DFT results

| compound | space group | functional | remark | result |
|---|---|---|---|---|
| tetragonal FeCu | P4/mmm | RPBE | - | net magnetic moment 2.55 μB/formula unit |
| cubic CoMg | Pm-3m | optPBE-vdW | another spin order may be lower | M_tot per f.u. 0.64 μB |
| trigonal Ra2MnF6 | P-3m1 | r2SCAN+U | - | net moment per formula unit 0.00 μB |
| cubic FePdRhGe | F-43m | HSE06 hybrid DFT | doubtful: the run may have ended in a false, metastable or unconverged electronic or spin state; another spin order may be lower | net magnetic moment 3.8 μB per formula unit |
| SnReSe4 | P2/m | LDA (VWN) | doubtful: the run may have ended in a false, metastable or unconverged electronic or spin state | total magnetization 0.34 μB per formula unit |
| cubic Rh2CdIn | Fm-3m | r2SCAN meta-GGA | - | total magnetic moment 0.00 μB/formula unit |
| tetragonal magnesium dicarbide | P42/mnm | HSE06 hybrid DFT | - | total spin moment 0.00 μB per formula unit |
| tetragonal Sc3CoIn2 | P4/mmm | r2SCAN meta-GGA | - | magnetic moment per formula unit 0.45 μB |
| full-Heusler Li2CaSn | - | DFT (PBE) | - | magnetic moment 0.00 μB per formula unit |
| trirutile iron(III) tellurate | - | r2SCAN meta-GGA | - | net moment 0.00 μB/formula unit |
| orthorhombic CsRbNa2HfO4 | Ima2 | r2SCAN+rVV10 | - | net moment per formula unit 0.00 μB |
| BaCaMnO4 | Fmm2 | DFT (PBEsol) | doubtful: it relaxed to a cell whose proportions differ from the given one's by over 8% | total magnetic moment 0.00 μB/formula unit |
| monoclinic Rb5Co2S5 | P21/m | r2SCAN meta-GGA | - | total spin moment per formula unit 1.00 μB |
| Mn2Sn3O8 | C2/m | r2SCAN meta-GGA | other calculations of this phase find no net moment | net moment per formula unit 10.00 μB |
| tetragonal Zn10Si9As16Te4 | I-4 | r2SCANh | - | magnetic moment 0.00 μB per formula unit |
| cubic MgNi4Cd | F-43m | DFT (PBEsol) | - | net magnetic moment 0.00 μB/formula unit |
| tetragonal Sc5Co4Pb | P4/mmm | DFT (PBEsol) | - | total magnetization 0.40 μB per formula unit |
| orthorhombic copper(II) metavanadate | Pbcn | DFT (PBEsol) | the magnetic order is undecided | total spin moment 1.00 μB/formula unit |
| rhombohedral Sr2FeAuO6 | R-3 | r2SCAN meta-GGA | not the ground state | net magnetic moment 4.99 μB/formula unit |
| orthorhombic manganese orthoborate | Pnnm | HSE06 hybrid DFT | - | magnetic moment 0.00 μB/formula unit |
| hexagonal lanthanum diiodide | P63/mmc | r2SCAN+rVV10 | - | net moment 0.00 μB/formula unit |
| tetragonal RuTiAl | I4mm | vdW-DF2 | - | magnetic moment 0.41 μB/formula unit |
| tetragonal CsCuVN2 | P-4m2 | r2SCAN meta-GGA | doubtful; another spin order may be lower | total magnetic moment 0.96 μB per formula unit |
| trigonal CsTi24O6N21 | P-31m | r2SCAN meta-GGA | - | total spin moment 0.00 μB/formula unit |